Calculated properties

## LuAM (LuAM)
r²SCAN+rVV10 results
unit cell volume (Z = 4): 767.4 Å³

## wurtzite InAs (P63mc)
LDA results
unit cell volume (4 atoms): 111.3 Å³

## ordered Sc$_{0.5}$Ga$_{0.5}$N (P4/mmm)
PBE results
unit cell volume: 43.16 Å³
number of atoms in the cell: 4

## Eu$_3$Hf$_3$Sb$_4$ (P-31m)
r2SCAN results
unit cell volume (60 atoms): 1777 Å³

## Ba$_2$MnSe$_4$ (I4/mmm)
PBEsol results
remark: not the ground state; doubtful: it relaxed to a cell whose proportions differ from the given one's by over 8%
unit cell volume (14 atoms): 374.7 Å³

## RhPt (P4/mmm)
r2SCAN results
unit cell volume (2 atoms): 29.08 Å³

## HCrO2 (Pnma)
r2SCAN results
unit cell volume (16 atoms): 130.2 Å³

## SrCa$_5$Mn$_2$As$_2$F$_{10}$ (R-3m)
r²SCAN+U results
unit cell volume (hexagonal axes): 981.6 Å³
number of formula units Z: 3

## Y$_2$NiIr$_3$Ga$_4$ (P-4m2)
r2SCAN results
unit cell volume: 174.5 Å³
number of formula units Z: 1

## alpha-zirconium monosilicide
r2SCAN results
unit cell volume (8 atoms): 141.3 Å³

## NbTa$_3$ (P4/mmm)
PET-OMAD-S (machine-learned potential) results
unit cell volume: 70.57 Å³
number of formula units Z: 1

## W$_3$Mo$_2$Ru$_3$ (Pm)
PBEsol results
unit cell volume (8 atoms): 118.8 Å³

## Li$_4$AgNp$_3$Se$_8$ (R-3m)
r2SCAN results
unit cell volume (hexagonal axes, Z = 3): 1122 Å³

## RbMgP (P4/nmm)
PET-MAD-S 1.6 (machine-learned potential) results
unit cell volume: 160.5 Å³
number of atoms in the cell: 6
volume per atom: 26.75 Å³

## Hg$_4$SeTe$_2$S (Aem2)
SevenNet-0 (machine-learned potential) results
unit cell volume: 1051 Å³
number of formula units Z: 4

## CdHgSTe (R3m)
PBE results
unit cell volume (hexagonal axes): 381.8 Å³
number of formula units Z: 3